First-principles data

r2SCAN meta-GGA predicts that La3Rh2Ag2Si4 (Immm, no. 71) has a mean Bader basin volume (La) of 21.8 Å³, a mean Bader basin volume (Rh) of 19.6 Å³, a mean Bader basin volume (Ag) of 23.3 Å³ and a mean Bader basin volume (Si) of 18.9 Å³.
r2SCAN meta-GGA predicts that U3Ni4P4 (Immm) has a mean Bader basin volume (U) of 19.6 Å³, a mean Bader basin volume (Ni) of 12.3 Å³ and a mean Bader basin volume (P) of 16.6 Å³.
r2SCAN meta-GGA gives SrCaMgAl (F-43m, no. 216) a mean Bader basin volume (Sr) of 22.2 Å³, a mean Bader basin volume (Ca) of 17.2 Å³, a mean Bader basin volume (Mg) of 33.0 Å³ and a mean Bader basin volume (Al) of 49.4 Å³.
r2SCAN meta-GGA gives Pt7Sn3 (C2/m, no. 12) a mean Bader basin volume (Pt) of 18.1 Å³ and a mean Bader basin volume (Sn) of 14.2 Å³.
r2SCAN meta-GGA gives YZr2Rh (Immm, no. 71) a mean Bader basin volume (Y) of 16.6 Å³, a mean Bader basin volume (Zr) of 21.5 Å³ and a mean Bader basin volume (Rh) of 29.0 Å³.
r2SCAN+rVV10 gives AgSCl (Cm, no. 8) a mean Bader basin volume (Ag) of 18.8 Å³, a mean Bader basin volume (S) of 22.0 Å³ and a mean Bader basin volume (Cl) of 27.2 Å³.
r2SCAN meta-GGA predicts that K3SrAc2O6 (C2/m, no. 12) has a mean Bader basin volume (K) of 20.4 Å³, a mean Bader basin volume (Sr) of 17.6 Å³, a mean Bader basin volume (Ac) of 22.4 Å³ and a mean Bader basin volume (O) of 18.4 Å³.
r2SCAN+U gives MnCrTiO6 (P4_2nm, no. 102) a mean Bader basin volume (Mn) of 6.7 Å³, a mean Bader basin volume (Cr) of 6.8 Å³, a mean Bader basin volume (Ti) of 6.7 Å³ and a mean Bader basin volume (O) of 11.3 Å³.